Simulation summary

crystal, space group, functional, result
cubic AlCuMnNi, "F-43m, cubic", r2SCAN, interband ε_2 at 3 eV 10; interband ε_2 at 5 eV 7.5
LaCuAgIn, F-43m, r2SCAN, interband ε_2 at 0.5 eV 41; interband ε_2 at 0.75 eV 32; interband ε_2 at 1 eV 29; interband ε_2 at 1.25 eV 37; interband ε_2 at 1.5 eV 34; interband ε_2 at 2 eV 14
orthorhombic AgCu8, "Immm, orthorhombic", r2SCAN, interband ε_2 at 3 eV 6.4; interband ε_2 at 5 eV 6.3
tetragonal ordered La3In0.5Al0.5, "P4/mmm, tetragonal", r2SCAN, interband ε_2 at 0.5 eV 52; interband ε_2 at 0.75 eV 43; interband ε_2 at 1 eV 45; interband ε_2 at 1.25 eV 41; interband ε_2 at 1.5 eV 36; interband ε_2 at 2 eV 26
orthorhombic Mg5SrZn3, "Cmcm, orthorhombic", r2SCAN, interband ε_2 at 0.5 eV 137; interband ε_2 at 0.75 eV 70; interband ε_2 at 1 eV 39; interband ε_2 at 1.25 eV 28; interband ε_2 at 1.5 eV 25; interband ε_2 at 2 eV 16
rhombohedral IrSrZn2, "R3m, rhombohedral", r2SCAN, interband ε_2 at 3 eV 7.6; interband ε_2 at 5 eV 3.3
tetragonal AgAu2Ti, "P4/mmm, tetragonal", r2SCAN, interband ε_2 at 3 eV 9.7; interband ε_2 at 5 eV 6.4
Y3RhIn5, P-62m, r2SCAN, interband ε_2 at 3 eV 16; interband ε_2 at 5 eV 7.8
orthorhombic CoNbPd, "Cmcm, orthorhombic", r2SCAN, interband ε_2 at 0.5 eV 41; interband ε_2 at 0.75 eV 36; interband ε_2 at 1 eV 30; interband ε_2 at 1.25 eV 27; interband ε_2 at 1.5 eV 33; interband ε_2 at 2 eV 30
tetragonal Co2La3N3Si2, "I4/mmm, tetragonal", r2SCAN, interband ε_2 at 3 eV 7.7; interband ε_2 at 5 eV 5.8
tetragonal CuRh2Zn, "P4/mmm, tetragonal", r2SCAN, interband ε_2 at 3 eV 13; interband ε_2 at 5 eV 4.9
HfNbMo, Imma, r2SCAN, interband ε_2 at 3 eV 19; interband ε_2 at 5 eV 9.0